Computed values

Formula	Symmetry	Method	Remark	ω_TO(Γ) [cm⁻¹]	observed
rock-salt EuS	Fm-3m	r2SCAN+D4	-	201	zone-centre TO phonon 178 cm⁻¹ (300 K)
scheelite SrWO4	I41/a	GGA-PBE	the highest polar mode's	781	-
orthorhombic Ag2WO4	Pnn2, no. 34	r2SCAN0	the highest polar mode's	917	-